First-principles data

| Crystal | Symmetry | Functional | Result |
|---|---|---|---|
| Ti₂NiAs | Pmn2₁ | PBE | cell volume V 120.7 Å³; number of atoms in the cell 8; volume per atom 15.09 Å³ |
| BaCaGe | Pnma | r2SCAN+rVV10 | unit cell volume 393.5 Å³; number of formula units Z 4 |
| Ni₂CuSn₄ | R3̄m | optPBE-vdW | cell volume V (hexagonal axes) 413.4 Å³; number of atoms in the cell 21 |
| Rh₂Ir₂Cu | P3̄m1 | r²SCAN | volume of the conventional unit cell (Z = 1) 68.00 Å³; volume per atom 13.60 Å³ |
| calciotantite (CaTa₄O₁₁) | - | PBEsol | volume of the unit cell (32 atoms) 410.2 Å³ |
| Ti₅Mo₄Fe | P4/mmm | r²SCAN | conventional cell volume (10 atoms) 151.6 Å³; volume per atom 15.16 Å³ |
| BaTiAs2O8 | C2/m | r²SCAN | cell volume V 355.9 Å³; number of atoms in the cell 24 |
| BeSiP2 | I-42d | r2SCAN+rVV10 | conventional cell volume 265.6 Å³; number of formula units Z 4 |
| Ca₂RuSnO₆ | P4/mmm | MACE-MPA-0 (machine-learned potential) | volume of the unit cell 128.9 Å³; number of atoms in the cell 10; volume per atom 12.89 Å³ |
| PtAu | Fd3̄m | EAM (force field) | unit-cell volume 546.2 Å³; number of formula units Z 16 |
| TiRhCoAl | P4mm | PBE | conventional cell volume 53.54 Å³; number of atoms in the cell 4 |
| KHgSb | P6₃/mmc | r2SCAN+rVV10 | cell volume 200.3 Å³; number of atoms in the cell 6 |